Calculated properties

Ba$_{2}$Ga$_{2}$O$_{7}$Si [P2$_{1}$] by r²SCAN → maximum longitudinal piezoelectric modulus e 0.12 C/m2, effective d$_{33}$ along the optimum direction 1.5 pC/N, max. shear d coefficient 3.8 pC/N, absolute value of the hydrostatic piezoelectric modulus d$_{h}$ 0.2 pC/N, effective g$_{33}$ along the optimum direction 19.7 mV m/N, largest squared thickness coupling factor 0.1 %
half-Heusler AlGeLi by r²SCAN → maximum longitudinal piezoelectric modulus e 0.60 C/m2, effective d$_{33}$ along the optimum direction 4.7 pC/N, max. shear d coefficient 8.2 pC/N, absolute value of the hydrostatic piezoelectric modulus d$_{h}$ 0.0 pC/N, effective g$_{33}$ along the optimum direction 30.8 mV m/N, largest squared thickness coupling factor 1.6 %